Calculated properties

Calculations on Co5Al3 [Cmmm, no. 65] with DFT (PBEsol) yield a compression modulus of 191 GPa.

Calculations on Sr2Zn2Si [C2/m, no. 12] with r2SCAN meta-GGA yield a compression modulus of 40 GPa.

With r2SCAN meta-GGA, we obtain for PrNi2In [Pmma, no. 51] a compression modulus of 88 GPa.

Calculations on Sr3Li2Mg2P4 [P-3m1, no. 164] with DFT (PBEsol) yield a compression modulus of 52 GPa.

Calculations on Ga4B6O15 [R3, no. 146] with r2SCAN meta-GGA yield a compression modulus of 99 GPa.

Calculations on chalcopyrite CuBTe2 with DFT-LDA yield a compression modulus of 87 GPa.

Calculations on LaMoO5 [P2_1/c, no. 14] with r2SCAN meta-GGA yield a compression modulus of 47 GPa.

With r2SCAN meta-GGA, we obtain for W3Mo8 [C2/m, no. 12] a compression modulus of 286 GPa.

With r2SCAN+U, we obtain for PdCr2F8 [P-1, no. 2] a compression modulus of 30 GPa.

Calculations on Ca2Ge3O8 [C2/m] with r2SCAN meta-GGA yield a compression modulus of 148 GPa.

Calculations on CaCo2SiP [I4mm] with DFT (PBEsol) yield a compression modulus of 131 GPa.

Calculations on potassium hexaboride [Pm-3m, no. 221] with r2SCAN meta-GGA yield a compression modulus of 139 GPa.

Calculations on ErScS3 [Pnma] with r2SCAN meta-GGA yield a compression modulus of 82 GPa.

Calculations on PtNiCuAl3 [P4mm, no. 99] with DFT (PBEsol) yield a compression modulus of 165 GPa.

Calculations on NaMgTeI [P3m1, no. 156] with DFT (PBEsol) yield a compression modulus of 23 GPa.

Calculations on ScGeSbO6 [P4_2nm, no. 102] with r2SCAN meta-GGA yield a compression modulus of 215 GPa.

With DFT (PBEsol), we obtain for Ti3NbRu2 [P4/mmm] (on the lattice of Ti3NbCo2) a compression modulus of 249 GPa.

Calculations on MnAlIrO6 [P-31c, no. 163] with r2SCAN+U yield a compression modulus of 164 GPa.

With HSE06 hybrid DFT, we obtain for CaAg4Sb2 [R-3m, no. 166] a compression modulus of 55 GPa.

Calculations on TiAl3-type NbGa3 with r2SCAN meta-GGA yield a compression modulus of 137 GPa.

With rev-vdW-DF2, we obtain for TaTe2H [R3m, no. 160] a compression modulus of 43 GPa.

Calculations on Mg4Pt2GaSi [P-6m2, no. 187] with r2SCAN meta-GGA yield a compression modulus of 103 GPa.

With r2SCAN meta-GGA, we obtain for SrLaPt2In4 [Amm2, no. 38] a compression modulus of 72 GPa.

Calculations on hexagonal magnesium boron nitride with r2SCAN meta-GGA yield a compression modulus of 111 GPa.